Computed values

Cd4HgSTe4 in R3m
functional: PBEsol
unit cell volume (hexagonal axes): 967.0 Å³
number of formula units Z: 3

PbGe5 in P3m1
functional: PET-OMat-S (machine-learned potential)
unit cell volume: 162.3 Å³
number of formula units Z: 1

silver indium iodide (AgInI4) in I-4
functional: HSE06
cell volume (12 atoms): 557.9 Å³
volume per atom: 46.49 Å³

YPd6Au5 intermetallic in Cmmm
functional: r2SCAN
volume of the conventional unit cell: 402.0 Å³
number of formula units Z: 2

copper tin sulfide (Cu3SnS4) in Pmm2
functional: r2SCAN+rVV10
conventional cell volume: 152.3 Å³
number of atoms in the cell: 8
volume per atom: 19.04 Å³

CsAl3Sb2Te2 in I-4m2
functional: HSE06+D3
cell volume: 504.2 Å³
number of formula units Z: 2

copper gallium scandium oxide (Cu2GaScO4) in P-3m1
functional: PBEsol
unit cell volume: 94.32 Å³
number of atoms in the cell: 8
volume per atom: 11.79 Å³

Co2Al3 intermetallic in I4/mmm
functional: PET-OMat-S (machine-learned potential)
conventional cell volume (Z = 2): 124.3 Å³

HfRh2Cu intermetallic in P4/mmm
functional: LDA
cell volume V: 55.89 Å³
number of formula units Z: 1

Ta5Ru intermetallic in Cmmm
functional: PET-OMat-S (machine-learned potential)
cell volume V: 208.8 Å³
number of formula units Z: 2
volume per atom: 17.40 Å³

copper titanium oxide (Cu2TiO3) in Pccm
functional: r2SCAN+U
volume of the conventional unit cell (24 atoms): 355.4 Å³
volume per atom: 14.81 Å³

MnCoSn4 intermetallic in I422
functional: PBEsol
volume of the unit cell (12 atoms): 220.1 Å³

CdZn2S2Se in C222
functional: Stillinger-Weber (force field)
remark: doubtful: it relaxed to a cell whose proportions differ from the given one's by over 8%
cell volume (12 atoms): 255.7 Å³

silver manganese vanadium sulfide (Ag2MnV3S8) in R3m
functional: r2SCAN+rVV10
cell volume (hexagonal axes, Z = 3): 774.9 Å³
volume per atom: 18.45 Å³

α-cristobalite GeO2 in P41212
functional: r2SCAN
unit cell volume (12 atoms): 176.6 Å³

Pr32RuBi15Sb15Te in Pm-3m
functional: r2SCAN+rVV10
cell volume V: 2152 Å³
number of atoms in the cell: 64
volume per atom: 33.62 Å³

lead tungsten oxide (PbWO4) in P2/c
functional: HSE06
volume of the conventional unit cell: 186.5 Å³
number of formula units Z: 2
volume per atom: 15.54 Å³

indium aluminum gallium arsenide (In3AlGaAs5) in Cm
functional: PET-OMAD-S+D3(BJ) (machine-learned potential)
conventional cell volume: 502.6 Å³
number of formula units Z: 2

barium zirconium titanium nitride (Ba2ZrTiN4) in I-4
functional: optB88-vdW
cell volume V (16 atoms): 298.7 Å³
volume per atom: 18.67 Å³

SrSbO2Cl in P2_1/m
functional: HSE06
conventional cell volume: 215.8 Å³
number of formula units Z: 2

Li2HgSiTe4 in I-42m
functional: MACE-MPA-0+D3(BJ) (machine-learned potential)
cell volume V: 472.0 Å³
number of atoms in the cell: 16
volume per atom: 29.50 Å³

barium manganese oxide (BaMn2O4) in Cmcm
functional: PBE+U
unit cell volume (Z = 8): 831.0 Å³

GaAl2As2Sb in P3m1
functional: r2SCAN
unit cell volume: 150.0 Å³
number of formula units Z: 1

platinum zinc silicide (Pt4ZnSi3) in Pmn2_1
functional: PBEsol
unit cell volume (Z = 2): 237.4 Å³

HfNi2B2 in I4/mmm
functional: rMS-RPBEl
cell volume V: 101.2 Å³
number of atoms in the cell: 10

TaGeSb in P4/nmm
functional: r2SCAN
unit cell volume: 114.4 Å³
number of atoms in the cell: 6
volume per atom: 19.06 Å³

TlSbSe2 in R-3m
functional: rev-vdW-DF2
unit-cell volume (hexagonal axes, 12 atoms): 350.2 Å³

lithium palladium hydride (Li3PdH3) in P6_3/m
functional: r2SCAN
unit-cell volume: 170.7 Å³
number of formula units Z: 2

In3PAs2 in Cm
functional: GFN1-xTB (tight binding)
unit cell volume: 330.5 Å³
number of formula units Z: 2

Al4AsTe3 in I4/mmm
functional: r2SCAN
unit cell volume (16 atoms): 371.3 Å³

AgSbS2 in R3m
functional: vdW-DF
unit-cell volume (hexagonal axes): 348.0 Å³
number of atoms in the cell: 12
volume per atom: 29.00 Å³

Mo4Al3Pt in Cmm2
functional: r2SCAN
unit cell volume (Z = 2): 243.1 Å³